First-principles data

Within EAM (force field), AgAl (R-3m) (remark: doubtful: it relaxed to a cell whose proportions differ from the given one's by over 8%) is found to have a unit cell volume (hexagonal axes, 6 atoms) of 99.87 Å³ and a volume per atom of 16.65 Å³. BiNa2NbO6 (Fm-3m) was studied in revTPSS, where its unit cell volume equals 543.6 Å³ and its number of formula units Z equals 4. Within GGA-PBEsol, cadmoselite (CdSe) is found to have a conventional cell volume of 112.6 Å³ and a number of formula units Z of 2. Rb2AuCuSe2 (C2/m) was studied in PET-OMAD-S (machine-learned potential), where its volume of the conventional unit cell (Z = 2) equals 400.9 Å³. Cu3GaO3 (R32) was studied in MACE-MPA-0 (machine-learned potential), where its unit cell volume (hexagonal axes, 21 atoms) equals 251.2 Å³ and its volume per atom equals 11.96 Å³. AlIn2N4Sc (Pmm2) was studied in r2SCAN+D3(BJ)-ATM, where its cell volume V equals 89.76 Å³ and its number of atoms in the cell equals 8. Fe15Ga2Y2 (R-3m) was studied in r²SCAN, where its unit cell volume (hexagonal axes) equals 799.1 Å³ and its number of atoms in the cell equals 57. Li2MgGa4 (P63/mmc) was studied in r²SCAN, where its unit cell volume (Z = 2) equals 228.6 Å³. B2Ca2MgO6 (C2/m) was studied in HSE, where its conventional cell volume equals 228.6 Å³ and its number of formula units Z equals 2. Within r²SCAN, Ge3Y5 (P6_3/mcm) is found to have a cell volume V of 402.7 Å³ and a number of atoms in the cell of 16. Within GGA-PBEsol, Y2ScN3 (Immm) is found to have a unit cell volume (Z = 2) of 159.5 Å³. CaMgO8Rh4 (F-43m) was studied in GGA-PBE, where its unit cell volume (Z = 4) equals 680.4 Å³ and its volume per atom equals 12.15 Å³. Ba3Fe2O9Sn (P-3m1) was studied in r²SCAN, where its volume of the conventional unit cell equals 192.8 Å³, its number of formula units Z equals 1 and its volume per atom equals 12.85 Å³. Within PET-MAD-S 1.6 (machine-learned potential), Cu2Mo2O7 (P-1) is found to have a conventional cell volume of 269.0 Å³ and a number of atoms in the cell of 22. C5Ta4W (I4/m) was studied in PET-OMAD-S (machine-learned potential), where its unit cell volume equals 216.1 Å³ and its number of atoms in the cell equals 20. Within GGA-PBEsol, O6Pb2SnTi (P4/mmm) is found to have a conventional cell volume of 127.9 Å³ and a number of formula units Z of 1. InNbTiV (P4/mmm) was studied in r²SCAN, where its conventional cell volume (16 atoms) equals 281.1 Å³. Hf2Pd3 (Cmcm) was studied in r²SCAN, where its cell volume V equals 347.8 Å³ and its number of formula units Z equals 4. GaO6SbSn (Cm) was studied in HSE, where its volume of the unit cell (Z = 2) equals 214.4 Å³. MgO6SnZr2 (Pc) was studied in r2SCAN+rVV10, where its unit cell volume (Z = 8) equals 1046 Å³. Within r²SCAN, Bi5La3Rh6 (Pmmn) is found to have a unit cell volume (Z = 2) of 647.9 Å³. CsInMoO8W (P3m1) was studied in GGA-PBE, where its unit-cell volume (12 atoms) equals 258.8 Å³. Ge2VW3 (P4/mmm) was studied in AM05, where its volume of the conventional unit cell equals 88.06 Å³, its number of atoms in the cell equals 6 and its volume per atom equals 14.68 Å³. Within GGA-PBEsol, HfNi2Sb (P6_3/mmc) is found to have a cell volume V of 122.5 Å³, a number of formula units Z of 2 and a volume per atom of 15.31 Å³.